Ti2Ni-type Mg₂Pd by r2SCAN -> bulk modulus B 75 GPa
RbSnH (P2₁/m), in the KSnH lattice by HSE06 -> min. optical phonon freq. at Γ (imag. as negative) 64.87 1/cm
MgGaAl6 (Amm2) by r2SCAN -> ε′(633 nm) -54, imaginary dielectric function ε2(633 nm) 36
(001) Ca₂TiNbO₆ surface (P2₁/m), outermost layer 2 O, subsurface Ca by r2SCAN -> average surface energy 1.36 J m-2, mean direction-averaged surface stress (tensile positive) 0.7 N/m
(001) TlCu₄Se₃ surface (P4/mmm), a different cut by r2SCAN -> surface energy 0.35 J m-2
Ag₅HgSbO₆ (P-31c) by r2SCAN -> N(EF) 0.029 per eV per atom
Hg5Tl2Te (Cm) by r2SCAN -> bandgap calculated with spin–orbit coupling (SOC) 0.00 eV
BaMn2Sn2 (I4/mmm) by r2SCAN+SOC -> anisotropy constant K 0.89 MJ/m³, magnetic anisotropy ΔE 0.37 meV per magnetic atom
ScInPbCl₆ (P312), in the ScInPbBr₆ lattice by HSE06 -> calculated lowest direct band-gap energy E_dir 4.639 eV
LaCo3O6 (C2/m) by r2SCAN+U -> elastic stiffness C46 25.8 GPa
vanadium pentoxide (V₂O₅) (P2₁/c) by r2SCAN+rVV10 shifted to the HSE06 gap -> refractive index nb at 589 nm 2.41, principal index of refraction at λ = 589 nm with vibration direction 52° from c 2.46, refractive index n at 29° from [100] (λ = 589 nm) 2.59; vs experimental value: V2O5 (Pmmn): refractive index = 2.42
Ba₂Sm₂MnFe₃O₁₁ (P1) by r2SCAN -> formation energy from the elements -2.60 eV per atom
Sr3Sc2Ge3O12 (Ia-3d) by HSE06 -> magnetic moment 0.00 μB per atom
zinc oxide (ZnO), Li substitutional on Zn (LiZn) by HSE06 (remark: a level of Li_Zn(0) may be missing; Li_Zn probably holds its hole too weakly here) -> net spin magnetic moment ms at defect charge 0 1 μB
Al₂B₆N₅P₃ (P3m1), -1.5% isotropic strain within the (0001) plane by HSE06 -> calculated bandgap energy 0.63 eV
CrB-type NbB (Cmcm), B migration by the vacancy mechanism, path: the easiest by r2SCAN on a learned potential's paths -> migration energy barrier 1.61 eV
Sc₁₂Co₆In (Im-3) by r2SCAN -> Sc 3d partial density of states at the Fermi level per eV per Sc atom 0.62, Co 3d partial density of states at the Fermi level per eV per Co atom 0.51, In 5s partial density of states at the Fermi level per eV per In atom 0.004, In 5p partial density of states at the Fermi level per eV per In atom 0.34
K6CdO4 (P63mc) by r2SCAN -> centre of the most intense infrared absorption band 233 1/cm, intensity of the strongest infrared line 890 km/mol, sum of IR intensities 3715 km/mol, maximum polar LO phonon wavenumber 451 1/cm
LaNb₂O₆ (C2/m) by r2SCAN -> La 5d partial density of states at the Fermi level per eV per La atom 0.008, La 4f partial density of states at the Fermi level per eV per La atom 0.003, Nb 4d partial density of states at the Fermi level per eV per Nb atom 0.25, O 2p partial density of states at the Fermi level per eV per O atom 0.025
La₂Rh₃AuGe₄ (P-4m2) by r2SCAN -> interband imaginary permittivity ε″ at 3 eV 9.1, interband imaginary permittivity ε″ at 5 eV 7.7
bismuth indate (BiInO₃) (C2/c) by r2SCAN -> bulk modulus B 86 GPa
BiZn₂O₂(PO₄) (Pnma) by r2SCAN -> single-axis rms displacement u_rms (Bi, 298 K) 0.080 Å, single-axis rms displacement u_rms (Zn, 298 K) 0.085 Å, single-axis rms displacement u_rms (P, 298 K) 0.072 Å, single-axis rms displacement u_rms (O, 298 K) 0.101 Å
CeRhPb (P-62m) by r2SCAN -> magnetic moment 0.00 μB per atom
InGa₅PSb₅ (Pmm2) by HSE06 (remark: doubtful: it includes the strain energy of another functional's geometry) -> formation energy from the elements -0.24 eV per atom
RuIrO4 (I41md) by r2SCAN -> Ru-site Vzz 11.4 ×10²¹ V/m², absolute value of eQV_zz/h at the ruthenium nucleus 127 MHz, highest pure quadrupole resonance frequency of ruthenium 35.3 MHz
Ca₂CrO₄ (Pna2₁) by r2SCAN+U -> magnetic moment 0.00 μB per atom
HfPt2S6 (R-3), sheet, 2 layers by vdW-DF3-opt1 -> cleavage energy Ecl 0.31 J m-2
aluminum nitride (AlN) (P4₂/mnm), (110) surface, outermost layer half a plane of Al₂N₂, subsurface AlN, from the bulk band edges by r2SCAN -> surface IP 6.14 eV; vs experimental value: AlN (P63mc): surface ionisation energy = 9.5 eV (air-exposed epitaxial film, unchanged after sputter and anneal, synchrotron ARUPS)
HoSCl (Pmmn), at 2 GPa by HSE06+D3(BJ) -> max. atomic spin moment ms 3.949 μB
Sc4RhIn12 (Im-3m) by r2SCAN -> perceptual lightness L* 80, color coordinate a* 0.00, CIELAB b* -3, CIELAB chroma C* 3
CaSnSiO₅ (C2/c) by r2SCAN -> band gap pressure coefficient 61.9 meV/GPa, calculated derivative of the band gap with respect to ln V -7.45 eV, calculated rate of change of the minimum vertical gap with the natural logarithm of volume -7.13 eV, bulk modulus 120 GPa
Mg₅PdCu₄ (P4/mmm) by r2SCAN -> width of the energy range where the principal components of Re ε differ in sign 0.00 eV, mean interband ε″ (800–2500 nm) 26